{"compound": "GaAl2PAs2", "space_group": "I-4m2", "system": "ε_biax = +2.4% in the (001) plane", "method": "PET-OMat-S (machine-learned potential)", "strain-induced change in total energy [meV per atom]": 8.696, "mean biaxial stress (tension positive) [GPa]": 2.498}
{"compound": "ordered Zn0.5Hg0.5S0.5Se0.5", "space_group": "P3m1", "system": "ε_biax = -3% in the (10-10) plane", "method": "PBEsol", "strain-induced change in total energy [meV per atom]": 13.48, "mean biaxial stress (tension positive) [GPa]": -2.849}
{"compound": "AgCdGaTe2Se", "space_group": "Cc", "system": "under biaxial strain of +3% in the (100) plane, other dimensions fixed", "method": "PBEsol", "remark": "doubtful: two programs disagree under PBEsol", "strain-induced change in total energy [meV per atom]": 17.11}
{"compound": "Co2NiAl5", "space_group": "I4mm", "system": "+2.4% uniaxial strain along [100]", "method": "EAM (force field)", "strain-induced change in total energy [meV per atom]": 4.395, "uniaxial stress (tension positive) [GPa]": 4.719}
{"compound": "ZnSiO3 ilmenite", "system": "ε_biax = +1% in the (10-10) plane", "method": "PET-MAD-S 1.6 (machine-learned potential)", "strain-induced change in total energy [meV per atom]": 2.205, "mean biaxial stress (tension positive) [GPa]": 3.781}
{"compound": "ordered Ga1.5Al0.5NAs", "space_group": "Pm", "system": "ε_biax = -1% in the (001) plane", "method": "PET-OMat-S (machine-learned potential)", "strain-induced change in total energy [meV per atom]": 1.947, "mean biaxial stress (tension positive) [GPa]": -1.857}
{"compound": "hexagonal ZnTe", "space_group": "P63mc", "system": "under +1.8% shear between [1-100] and [11-20]", "method": "Stillinger-Weber (force field)", "strain-induced change in total energy [meV per atom]": 0.583, "shearing stress (τ) [GPa]": 0.366}
{"compound": "Rh3Ir", "space_group": "Pm-3m", "system": "ε = +3% along [001], all other strain components zero", "method": "PET-OMat-S (machine-learned potential)", "strain-induced change in total energy [meV per atom]": 16.08, "uniaxial stress (tension positive) [GPa]": 11.82}
{"compound": "AlB2-type TiB2", "space_group": "P6/mmm", "system": "uniaxial strain ∥ [11-20]: +3.6%", "method": "PET-OMat-S (machine-learned potential)", "strain-induced change in total energy [meV per atom]": 19.51, "uniaxial stress (tension positive) [GPa]": 19.93}
{"compound": "scheelite-type ZrGeO4", "system": "ε_biax = -1% in the (001) plane", "method": "PBEsol", "strain-induced change in total energy [meV per atom]": 3.291, "mean biaxial stress (tension positive) [GPa]": -4.790}
{"compound": "Li3N", "space_group": "Pm-3m", "system": "ε = +2% along [001], all other strain components zero", "method": "WC", "strain-induced change in total energy [meV per atom]": 1.925, "uniaxial stress (tension positive) [GPa]": 2.050}
{"compound": "Cd4Hg2STe5", "space_group": "P3m1", "system": "+2% biaxial strain in the (0001) plane, other dimensions held", "method": "Stillinger-Weber (force field)", "strain-induced change in total energy [meV per atom]": 8.465, "mean biaxial stress (tension positive) [GPa]": 2.028}
{"compound": "Nb3WMo3", "space_group": "Fmm2", "system": "-1.5% uniaxial strain along [010]", "method": "MACE-MPA-0 (machine-learned potential)", "strain-induced change in total energy [meV per atom]": 2.418, "uniaxial stress (tension positive) [GPa]": -3.082}
{"compound": "Pb7SnSe8", "space_group": "Fm-3m", "system": "ε_biax = +1% in the (001) plane", "method": "PBEsol", "strain-induced change in total energy [meV per atom]": 2.445, "mean biaxial stress (tension positive) [GPa]": 1.398}
{"compound": "C", "space_group": "Fd-3m", "system": "+1.2% uniaxial strain along [111]", "method": "LDA", "strain-induced change in total energy [meV per atom]": 2.893, "uniaxial stress (tension positive) [GPa]": 14.41}
{"compound": "YNbSe4", "space_group": "C2/c", "system": "ε_biax = +1% in the (010) plane", "method": "PET-MAD-S 1.6 (machine-learned potential)", "strain-induced change in total energy [meV per atom]": 1.836, "mean biaxial stress (tension positive) [GPa]": 1.189}
{"compound": "Hf3PtSe8", "space_group": "P-3m1", "system": "ε_biax = +1.6% in the (0001) plane", "method": "rVV10", "strain-induced change in total energy [meV per atom]": 5.277, "mean biaxial stress (tension positive) [GPa]": 2.067}
{"compound": "Pd10Au2SeS", "space_group": "I4/mmm", "system": "+2% uniaxial strain along [001], other dimensions held", "method": "PBEsol", "remark": "doubtful: two programs disagree under PBEsol", "strain-induced change in total energy [meV per atom]": 4.215}
{"compound": "ordered Sc0.25In0.25Al0.5N", "space_group": "P-4m2", "system": "under biaxial strain of +2.4% in the (001) plane, other dimensions fixed", "method": "vdW-DF-cx", "strain-induced change in total energy [meV per atom]": 14.89, "mean biaxial stress (tension positive) [GPa]": 7.389}
{"compound": "KNaPb2Br6", "space_group": "R3", "system": "+0.8% uniaxial strain along [1-100]", "method": "r2SCAN", "strain-induced change in total energy [meV per atom]": 0.089, "uniaxial stress (tension positive) [GPa]": 0.100}
{"compound": "scheelite-type BaMoO4", "space_group": "I41/a", "system": "-1.5% biaxial strain in the (001) plane", "method": "r2SCAN", "strain-induced change in total energy [meV per atom]": 2.895, "mean biaxial stress (tension positive) [GPa]": -1.701}
{"compound": "In6P4AsSb", "space_group": "P3m1", "system": "ε_biax = -3% in the (0001) plane", "method": "r2SCAN", "strain-induced change in total energy [meV per atom]": 21.36, "mean biaxial stress (tension positive) [GPa]": -4.256}
{"compound": "Rh2CoPb", "space_group": "I4/mmm", "system": "under +4.5% shear between [001] and [100]", "method": "PET-OMat-S (machine-learned potential)", "strain-induced change in total energy [meV per atom]": 6.370, "shearing stress (τ) [GPa]": 2.888}
{"compound": "tetragonal TlInTe2", "space_group": "I4/mcm", "system": "ε_biax = -1% in the (100) plane", "method": "PBEsol", "strain-induced change in total energy [meV per atom]": 1.198, "mean biaxial stress (tension positive) [GPa]": -0.603}